We ran MACE-MPA-0 (machine-learned potential) on BiNbLi2O6 in R3 and found that its conventional cell volume (hexagonal axes) is 748.8 Å³ and its number of formula units Z is 6.
When In3GaP3As in Pm is calculated with PET-OMAD-S+D3(BJ) (machine-learned potential), the cell volume V is 191.5 Å³ and the number of formula units Z is 1.
When Ag2S3 in Fdd2 is calculated with MACE-MPA-0 (machine-learned potential), the unit cell volume (Z = 8) is 996.0 Å³.
When Mo2TaO6 in P4_2nm is calculated with HSE06, the cell volume (18 atoms) is 208.8 Å³ and the volume per atom is 11.60 Å³.
When PrGeSi in Imma is calculated with r2SCAN, the volume of the unit cell is 267.5 Å³ and the number of formula units Z is 4.
When In3Al2P4Bi in R3m is calculated with PET-MAD-S 1.6 (machine-learned potential), the cell volume V (hexagonal axes) is 773.8 Å³ and the number of formula units Z is 3.
When PdO in P6_3mc is calculated with MACE-MPA-0 (machine-learned potential), the volume of the unit cell is 50.33 Å³ and the number of atoms in the cell is 4.
When WBi14O24 in P1 is calculated with r²SCANh, the volume of the unit cell is 666.1 Å³ and the number of atoms in the cell is 39.
When Cd3TeSe2 in C2 is calculated with PBEsol, the volume of the conventional unit cell is 638.0 Å³ and the number of formula units Z is 4.
We ran r²SCAN+rVV10 on CsTl2NbBr8 in P2/m and found that its unit cell volume (Z = 1) is 421.9 Å³.
We ran r2SCAN on AgAlTi2O6 in C2/m and found that its volume of the conventional unit cell (Z = 4) is 434.8 Å³.
We ran r2SCAN on Hf2Ti3Ga4 in Cmcm and found that its unit cell volume (Z = 4) is 618.5 Å³.
When SnGeCS in R3m is calculated with PBE, the volume of the unit cell (hexagonal axes, Z = 3) is 245.0 Å³.
We ran SevenNet-0 (machine-learned potential) on TiZrHfSiO8 in P2 and found that its conventional cell volume is 147.8 Å³ and its number of formula units Z is 1.
We ran PBE on SnGeSb2Te5 in Cm and found that its unit cell volume (Z = 2) is 600.2 Å³.
We ran r²SCAN+D3(BJ) on wurtzite InSb and found that its cell volume (Z = 2) is 138.7 Å³ and its volume per atom is 34.67 Å³.